DFT results

Formula, Symmetry, Theory, Result
L12 NiPt3, Pm-3m, DFT (r2SCAN), unit cell volume 57.17 Å³; number of atoms in the cell 4; volume per atom 14.29 Å³
YSc₂B₆, P6/mmm, DFT (r2SCAN), unit cell volume (9 atoms) 97.11 Å³
CsIBr₂ (cesium dibromoiodide), R3̄m, DFT-PBEsol, unit cell volume (hexagonal axes) 459.6 Å³; number of atoms in the cell 12
Ti₂VSi₆, Fddd, DFT (r2SCAN), unit cell volume (72 atoms) 967.0 Å³